{"formula": "YPtAg", "sg": "Cmcm", "xc": "optB88-vdW", "volume of the unit cell (Z = 4) [Å³]": 247.0}
{"formula": "YZrSb", "sg": "P4/nmm", "xc": "PBE", "volume of the unit cell (6 atoms) [Å³]": 153.2, "volume per atom [Å³]": 25.53}
{"formula": "Cs3IO5", "sg": "P4/nmm", "xc": "r2SCAN", "volume of the unit cell [Å³]": 402.7, "number of atoms in the cell": 18}
{"formula": "Ba4Cu2Sb3P", "sg": "Cm", "xc": "AM05", "volume of the unit cell [Å³]": 642.5, "number of formula units Z": 2}
{"formula": "CoPt8", "sg": "I4/mmm", "xc": "r2SCAN", "volume of the unit cell (18 atoms) [Å³]": 268.9}
{"formula": "Cd2GeSiP4", "sg": "I-4", "xc": "r²SCAN+rVV10", "volume of the unit cell [Å³]": 345.9, "number of formula units Z": 2, "volume per atom [Å³]": 21.62}
{"formula": "hcp hafnium metal", "sg": "P6_3/mmc", "xc": "PBEsol", "volume of the unit cell [Å³]": 43.09, "number of atoms in the cell": 2, "volume per atom [Å³]": 21.55}
{"formula": "AgInTe2", "sg": "P-4m2", "xc": "PET-OMAD-S (machine-learned potential)", "volume of the unit cell [Å³]": 132.6, "number of atoms in the cell": 4}
{"formula": "β-NaFeO2-type magnesium silicon nitride", "xc": "PBEsol", "volume of the unit cell (Z = 4) [Å³]": 170.6}
{"formula": "CdSrHg2", "sg": "Fm-3m", "xc": "PBE+rVV10L", "volume of the unit cell [Å³]": 423.0, "number of formula units Z": 4}
{"formula": "RbTlS", "sg": "C2/m", "xc": "PET-OMat-S+D3(BJ) (machine-learned potential)", "volume of the unit cell (12 atoms) [Å³]": 417.4}
{"formula": "Cu4Zn2Ge2S4TeSe3", "sg": "P1", "xc": "PET-OMAD-S (machine-learned potential)", "volume of the unit cell [Å³]": 324.0, "number of atoms in the cell": 16}
{"formula": "In3Ga2AlP4Sb2", "sg": "Cm", "xc": "PET-MAD-S 1.6 (machine-learned potential)", "volume of the unit cell (Z = 2) [Å³]": 619.5}
{"formula": "Rb2LiYBr6 elpasolite", "sg": "Fm-3m", "xc": "r2SCAN", "volume of the unit cell (40 atoms) [Å³]": 1320}
{"formula": "Y4PdZn2Al", "sg": "R-3m", "xc": "PET-OMat-S (machine-learned potential)", "volume of the unit cell (hexagonal axes) [Å³]": 545.4, "number of atoms in the cell": 24}
{"formula": "Zn6SeSTe4", "sg": "I222", "xc": "r2SCAN", "volume of the unit cell (24 atoms) [Å³]": 566.3}
{"formula": "ZrCu2Zn3", "sg": "P6/mmm", "xc": "r2SCAN", "volume of the unit cell (Z = 1) [Å³]": 87.00}
{"formula": "Ti2Si5C7", "sg": "R3m", "xc": "r2SCAN", "volume of the unit cell (hexagonal axes) [Å³]": 466.7, "number of atoms in the cell": 42, "volume per atom [Å³]": 11.11}
{"formula": "titanium (Ti)", "sg": "Im-3m", "xc": "PBE", "volume of the unit cell (2 atoms) [Å³]": 34.40}
{"formula": "PuP2IO8", "sg": "C2/m", "xc": "r2SCAN", "volume of the unit cell [Å³]": 460.1, "number of formula units Z": 2}
{"formula": "zincblende aluminium phosphide", "sg": "F-43m", "xc": "PBEsol", "volume of the unit cell (8 atoms) [Å³]": 164.3}
{"formula": "Fe5Co2Ni", "sg": "R3m", "xc": "r2SCAN", "volume of the unit cell (hexagonal axes, Z = 3) [Å³]": 274.9}
{"formula": "AgIn3Sb3", "sg": "I4mm", "xc": "PBEsol", "volume of the unit cell [Å³]": 343.7, "number of atoms in the cell": 14}
{"formula": "SrPb4Se5", "sg": "R-3m", "xc": "r²SCAN+rVV10", "volume of the unit cell (hexagonal axes) [Å³]": 879.9, "number of formula units Z": 3}